First-principles data

At the PBEsol level, RbAu3Si in R3m, no. 160 shows a volume of the unit cell (hexagonal axes) of 340.1 Å³ and a number of formula units Z of 3.

According to PBEsol, SrMgHf2O6 in I-42m, no. 121 has a volume of the unit cell (20 atoms) of 250.2 Å³.

At the r2SCAN level, SrTaCu2As3 in Pnma, no. 62 shows a volume of the unit cell (28 atoms) of 538.7 Å³.

According to MACE-MPA-0 (machine-learned potential), InAuNiSn in P3m1, no. 156 has a volume of the unit cell (4 atoms) of 81.42 Å³ and a volume per atom of 20.36 Å³.

At the r2SCAN level, NbAl in P63/mmc, no. 194 shows a volume of the unit cell of 68.81 Å³, a number of formula units Z of 2 and a volume per atom of 17.20 Å³.

At the r2SCAN+rVV10 level, Ca3CrS4 in Cmce shows a volume of the unit cell (Z = 4) of 685.8 Å³.

At the PBEsol level, ZnTe in F-43m shows a volume of the unit cell (Z = 4) of 223.6 Å³.

According to GAM, Al4NP2As in Pm, no. 6 has a volume of the unit cell (8 atoms) of 146.1 Å³ and a volume per atom of 18.27 Å³.

According to r2SCAN, Cs2SnBr3F3 in P213, no. 198 has a volume of the unit cell (Z = 4) of 1125 Å³ and a volume per atom of 31.26 Å³.

At the PBE level, GeSn3O8 in Immm shows a volume of the unit cell (24 atoms) of 285.7 Å³ and a volume per atom of 11.90 Å³.

At the vdW-DF2 level, Hf3Sc3Ru4Ni2 in I4/mmm shows a volume of the unit cell of 420.2 Å³ and a number of formula units Z of 2.

According to r2SCAN, GeSi2Te4S2 in I-42d, no. 122 has a volume of the unit cell of 1094 Å³ and a number of atoms in the cell of 36.

According to r2SCAN, Li3PS4 in I-42m, no. 121 has a volume of the unit cell of 312.5 Å³, a number of formula units Z of 2 and a volume per atom of 19.53 Å³.

According to r2SCAN+rVV10, Gd3TiBi5 in P63/mcm, no. 193 has a volume of the unit cell (18 atoms) of 491.6 Å³.

At the PET-MAD-S 1.6 (machine-learned potential) level, RuRh3 in Pmmm shows a volume of the unit cell (4 atoms) of 54.36 Å³.

At the PBE level, ordered Sn1.5Ge0.5C in P3m1, no. 156 shows a volume of the unit cell of 121.8 Å³ and a number of atoms in the cell of 6.

According to vdW-DF-cx, Ru2VGe in Fm-3m, no. 225 has a volume of the unit cell (16 atoms) of 212.0 Å³.

According to N12, cotunnite-type CaH2 in Pnma, no. 62 has a volume of the unit cell of 135.5 Å³ and a number of formula units Z of 4.

According to MACE-MPA-0 (machine-learned potential), LiBiZr2O6 in C2/m, no. 12 has a volume of the unit cell of 609.8 Å³, a number of formula units Z of 4 and a volume per atom of 15.24 Å³.

At the MACE-MPA-0 (machine-learned potential) level, CsRbOsO4 in I-4, no. 82 shows a volume of the unit cell (14 atoms) of 388.6 Å³.

At the r2SCAN level, Pd3Ni in P63/mmc, no. 194 shows a volume of the unit cell (Z = 2) of 112.9 Å³ and a volume per atom of 14.11 Å³.

At the r2SCAN level, Nb6Mo5Al in Immm shows a volume of the unit cell of 401.4 Å³, a number of formula units Z of 2 and a volume per atom of 16.72 Å³.

At the r2SCAN level, Ti4WMoAl2 in P4/mmm, no. 123 shows a volume of the unit cell of 127.1 Å³, a number of atoms in the cell of 8 and a volume per atom of 15.89 Å³.

At the vdW-DF3-opt2 level, ordered Ga0.5Al0.5As in Pmc21, no. 26 shows a volume of the unit cell of 185.7 Å³ and a number of atoms in the cell of 8.

At the r2SCAN+rVV10 level, V2Mo2O11 in R-3m, no. 166 shows a volume of the unit cell (hexagonal axes) of 616.0 Å³ and a number of atoms in the cell of 45.

According to r2SCAN, Na2MgIn2S5 in R3m, no. 160 has a volume of the unit cell (hexagonal axes, 30 atoms) of 617.7 Å³.

According to r2SCAN, Ti3Mn in P4/mmm, no. 123 has a volume of the unit cell of 61.12 Å³, a number of atoms in the cell of 4 and a volume per atom of 15.28 Å³.

At the r2SCAN+rVV10 level, SiSe2 in Pna21, no. 33 shows a volume of the unit cell (Z = 4) of 303.7 Å³.

According to PBEsol, β-MoSi2 in P6222, no. 180 has a volume of the unit cell of 119.0 Å³ and a number of atoms in the cell of 9.

According to PET-OMAD-S (machine-learned potential), Ag2HgSnSeSTe2 in Cm, no. 8 has a volume of the unit cell of 465.3 Å³ and a number of atoms in the cell of 16.

According to r2SCAN, CaPb2F6 in Immm has a volume of the unit cell (Z = 2) of 287.6 Å³.

At the rMS-RPBEl level, Rb2Pd3Se4 in Fmmm, no. 69 shows a volume of the unit cell (Z = 4) of 1109 Å³.